La3GaSi3 in Imm2
functional: r²SCAN
gallium electric field gradient (Vzz): -2.62 ×10²¹ V/m²
EFG asymmetry (Ga): 0.29
absolute value of eQV_zz/h at the gallium nucleus: 10.8 MHz
maximum gallium nuclear quadrupole resonance (NQR) frequency: 5.50 MHz

CsScInCl₆ in P312
functional: HSE
calculated electronic band gap: 0.96 eV

wurtzite BN, holes
functional: HSE06 + spin-orbit coupling
Seebeck coefficient (1e+18 cm⁻³ doping, 300 K): 541 μV K⁻¹
Seebeck coefficient (1e+19 cm⁻³ doping, 300 K): 344 μV K⁻¹
Seebeck coefficient (1e+20 cm⁻³ doping, 300 K): 161 μV K⁻¹
Seebeck coefficient (1e+21 cm⁻³ doping, 300 K): 43 μV K⁻¹

ScAl₃(110) deposited on PaOBr₃(001)
functional: r²SCAN+rVV10
remark: this method failed a lab check: work of separation
interface separation energy: 0.59 J m-2